With DFT-HSE06, we obtain for ScAl3C3 in P63/mmc (remark: without LO-TO splitting) a maximum zone-center phonon frequency (no LO-TO splitting) of 841 cm⁻¹.

With r²SCAN+rVV10, we obtain for Hf0.77Si0.23O1.24N0.507 glass (remark: a learned potential made the glass) a density of 8.337 g/cm3, an E of 141.468 GPa, a ⟨CN_cation⟩ of 5.654, an average distance between bonded atoms of 2.056 Å and a formation energy per atom (E$_{form}$) of -2.921 eV per atom.

Calculations on P on S's site in orthorhombic PdS2 in Pbca (in the growth that favours it most) with r²SCAN+rVV10 with HSE06 band edges yield a ΔH$_{f}$ (E$_{F}$ = E$_{VBM}$ + E$_{g}$/2) of 0.96 eV.

Calculations on MgNi4Zn in F-43m with DFT-r2SCAN yield an intensity reflection coefficient at 450 nm of 56 %, an intensity reflection coefficient at 550 nm of 64 %, an intensity reflection coefficient at 633 nm of 65 % and an intensity reflection coefficient at 650 nm of 65 %.